r2SCAN+rVV10 run on Sn2RbAs2 [C2/m, #12] finished: total magnetic moment per formula unit = 0.00 μB
r2SCAN+U+rVV10 run on MnZnCl4 [R-3m, #166] finished: total magnetic moment per formula unit = 0.00 μB
r2SCAN+U run on PdCu2F8 [P2_1/c, #14] finished: total magnetic moment per formula unit = 0.00 μB
r2SCAN+rVV10 run on Be2Hg16CuGdSe20 [P-4, #81] (remark: the magnetic order is undecided) finished: total magnetic moment per formula unit = 7.00 μB
r2SCAN+rVV10 run on PdCo3Te8 [C2/m, #12] finished: total magnetic moment per formula unit = 0.00 μB
r2SCANh run on mercury(II) metavanadate [C2/m, #12] finished: total magnetic moment per formula unit = 0.00 μB
DFT-r2SCAN run on Mo3NiB3 [Cmcm] finished: total magnetic moment per formula unit = 0.00 μB
RPBE run on Cd2Pt2RuCr [R3m, #160] (remark: doubtful; another spin order may be lower) finished: total magnetic moment per formula unit = 2.08 μB
mBJ run on RbCuMnTe2 [I-4m2] (remark: other calculations of this phase find no net moment) finished: total magnetic moment per formula unit = 5.0 μB
DFT-r2SCAN run on manganese aluminum germanide [Imm2, #44] finished: total magnetic moment per formula unit = 0.00 μB
BLYP run on LaIr3 [R-3m] finished: total magnetic moment per formula unit = 0.00 μB
DFT-r2SCAN run on β-alane finished: total magnetic moment per formula unit = 0.00 μB
r2SCAN+U run on Mn2Li6O7 [P-1, #2] finished: total magnetic moment per formula unit = 0.00 μB
DFT-r2SCAN run on RhNiLi2B [Cm, #8] finished: total magnetic moment per formula unit = 0.00 μB
rSCAN run on MoTiSr2O6 [I4/m, #87] (remark: doubtful; other calculations of this phase find no net moment) finished: total magnetic moment per formula unit = 1.62 μB
DFT-PBEsol run on Be3Pd2Ni [P4/mmm, #123] finished: total magnetic moment per formula unit = 0.00 μB
r2SCAN+U run on Cr4CaO8 [R-3m, #166] finished: total magnetic moment per formula unit = 10.00 μB
r2SCAN+rVV10 run on FeB-type titanium monosilicide [Pnma, #62] finished: total magnetic moment per formula unit = 0.00 μB
optB88-vdW run on Fe11Si5 [Pm-3m, #221] finished: total magnetic moment per formula unit = 12.52 μB
rev-vdW-DF2+U run on C14H10Cl4FeO2S7 [P-1, #2] (remark: other calculations of this phase find no net moment) finished: total magnetic moment per formula unit = 5.00 μB
DFT (LDA) run on L12 Co3Ti [Pm-3m, #221] finished: total magnetic moment per formula unit = 0.65 μB
DFT-PBEsol run on Fe2Ni [Fm-3m, #225] (remark: another spin order may be lower) finished: total magnetic moment per formula unit = 6.47 μB
r2SCAN+rVV10 run on hexachlorobenzene [P2_1/c, #14] finished: total magnetic moment per formula unit = 0.00 μB
r2SCAN+rVV10 run on BiScSe3 [Fddd] finished: total magnetic moment per formula unit = 0.00 μB
DFT-r2SCAN run on Y3Cu2Zn2P5 [R-3m] finished: total magnetic moment per formula unit = 0.00 μB
WC run on Ga2PdMn [P4/mmm, #123] (remark: not the ground state) finished: total magnetic moment per formula unit = 2.07 μB
DFT-r2SCAN run on MgHf2O5 [Cmcm] finished: total magnetic moment per formula unit = 0.00 μB
r2SCAN+rVV10 run on RuReBr6 [P-31m] finished: total magnetic moment per formula unit = 0.00 μB
BEEF-vdW run on C15 cerium dialuminide finished: total magnetic moment per formula unit = 1.13 μB
DFT-r2SCAN run on Ni9NbTa2 [I4/mmm, #139] finished: total magnetic moment per formula unit = 0.00 μB
DFT-r2SCAN run on RhZr [Pnma, #62] finished: total magnetic moment per formula unit = 0.00 μB
DFT-r2SCAN run on Al3CuMg3Si2 [P-6, #174] finished: total magnetic moment per formula unit = 0.00 μB